Calculated properties

With PBEsol, we obtain for RhCo in P63/mmc a unit cell volume (Z = 2) of 49.02 Å³ and a volume per atom of 12.26 Å³. With LDA, we obtain for Ga2AlN2As in P3m1, trigonal a unit cell volume (12 atoms) of 168.1 Å³. With r2SCAN, we obtain for BaCa4Te5 in C2/m, monoclinic a unit cell volume of 694.2 Å³ and a number of formula units Z of 2. With r2SCAN, we obtain for Cu3SbTe4 in C2/m a unit cell volume of 383.8 Å³ and a number of atoms in the cell of 16. Calculations on YRh in P63/mmc with HSE06 yield a unit cell volume (Z = 2) of 87.75 Å³ and a volume per atom of 21.94 Å³. With r2SCAN, we obtain for Li5CuSe3 in Imm2 a unit cell volume of 311.0 Å³ and a number of atoms in the cell of 18. With rev-vdW-DF2, we obtain for GeBiSe in C2/m, monoclinic a unit cell volume (Z = 4) of 355.9 Å³. With r2SCAN, we obtain for TaNbC2 in P4/mmm, tetragonal a unit cell volume of 44.72 Å³, a number of formula units Z of 1 and a volume per atom of 11.18 Å³. Calculations on ZrMoN2 in P-6m2, hexagonal with PBE yield a unit cell volume of 44.14 Å³ and a number of formula units Z of 1. With r2SCAN, we obtain for Li2CdSi in F-43m, cubic a unit cell volume of 255.4 Å³, a number of formula units Z of 4 and a volume per atom of 15.96 Å³. Calculations on Li3Ni4TiO8 in C2/m, monoclinic with r2SCAN yield a unit cell volume (Z = 2) of 279.7 Å³. With r2SCAN+D3(BJ), we obtain for Ti2Sn3S6Se4 in C2/m a unit cell volume of 690.4 Å³ and a number of formula units Z of 2. Calculations on Ti2RuAl5 in P4/mmm, tetragonal with PBEsol yield a unit cell volume (Z = 1) of 120.9 Å³. Calculations on WCo2Ni in P4/mmm with PET-OMat-S (machine-learned potential) yield a unit cell volume (4 atoms) of 46.81 Å³ and a volume per atom of 11.70 Å³. With r2SCAN, we obtain for LaGdO2 in R-3m, rhombohedral a unit cell volume (hexagonal axes) of 190.9 Å³, a number of atoms in the cell of 12 and a volume per atom of 15.91 Å³. With PBEsol, we obtain for Ti2W in P2_1/m, monoclinic a unit cell volume of 96.64 Å³, a number of formula units Z of 2 and a volume per atom of 16.11 Å³. Calculations on anti-NiAs-type MoH with r2SCAN yield a unit cell volume (4 atoms) of 34.84 Å³. Calculations on HfNi4Zn2Ge in P4/mmm, tetragonal with vdW-DF2 yield a unit cell volume of 115.2 Å³ and a number of atoms in the cell of 8. With r2SCAN+rVV10, we obtain for K2NaNpBr8 in P2/m, monoclinic a unit cell volume of 426.0 Å³ and a number of atoms in the cell of 12. With HSE06, we obtain for Mg3Cd2HgTe6 in P3m1, trigonal a unit cell volume of 414.6 Å³, a number of atoms in the cell of 12 and a volume per atom of 34.55 Å³. With HSE06, we obtain for BePbGe2P4 in I-4, tetragonal a unit cell volume (Z = 2) of 342.8 Å³ and a volume per atom of 21.43 Å³. Calculations on LaIr in P6_3/mmc, hexagonal with HSEsol yield a unit cell volume of 97.06 Å³, a number of formula units Z of 2 and a volume per atom of 24.26 Å³. With PET-OMat-S (machine-learned potential), we obtain for HfPd6Zn5 in Cmmm, orthorhombic a unit cell volume (24 atoms) of 361.8 Å³ and a volume per atom of 15.08 Å³. Calculations on Pt2MnIn in I4/mmm, tetragonal with r2SCAN yield a unit cell volume of 129.0 Å³, a number of atoms in the cell of 8 and a volume per atom of 16.12 Å³.